Li2Ti3VN6 (lithium titanium vanadium nitride) (Pm) was studied in r2SCAN, where its K0 equals 142 GPa.
Within HSE06, hole-type charge carriers in ErBi2O4I (P4/mmm) is found to have a maximum power factor per unit relaxation time (PF/τ) at 300 K of 17 ×10¹⁰ W/(m K² s), a maximum power factor per unit relaxation time (PF/τ) at 600 K of 34 ×10¹⁰ W/(m K² s) and a maximum power factor per unit relaxation time (PF/τ) at 900 K of 55 ×10¹⁰ W/(m K² s).
Na3Fe(BO3)2 (P21/c) was studied in r2SCAN+U, where its modulus of rigidity (G) equals 42 GPa and its Young's modulus of elasticity equals 104 GPa.
A neutral Bi vacancy (V_Bi) in pyrochlore Bi2Ir2O7 (bismuth chemical potential at its upper limit) was studied in r2SCAN, where its unrelaxed defect formation energy equals 3.63 eV and its ΔM_net equals 0.0 Bohr magnetons.
Sc2CuAs (scandium copper arsenide) (P21/m) was studied in r2SCAN, where its average Bader volume of Sc equals 11.9 Å^3, its average Bader volume of Cu equals 22.6 Å^3 and its average Bader volume of As equals 26.7 Å^3.
Ca2AlRhO6 (calcium aluminum rhodium oxide) (P21/c) was studied in r2SCAN, where its volume equals 10.7 Å³/atom.
Within PBEsol, SrCrO2 (strontium chromium oxide) (P4/mmm) (cell parameters taken from SrCuO2) is found to have an electronic density of states near the Fermi level (within about 0.2 eV) of 0.749 states/eV per atom, an average Fermi velocity of 2.155 10⁵ m/s, a spin polarization around the Fermi energy of 74.78 %, a G_Hill of 71.56 GPa, an E_Hill of 180.2 GPa and an elastic stiffness constant C11 of 248.8 GPa.
Mg2Zr3O8 (magnesium zirconium oxide) (P63mc) was studied in r2SCANh, where its magnetic moment per atom equals 0.00 μB per atom.